| Compound | Symmetry | Theory | Remark | Mixing energy relative to NaRhO₂ and LiRhO₂ in the R-3m structure [meV per atom] |
|---|---|---|---|---|
| sodium lithium rhodium oxide (NaLi₂Rh₃O₆) | C2/m, no. 12 | rSCAN | doubtful: it includes the strain energy of another functional's geometry | 14.77 |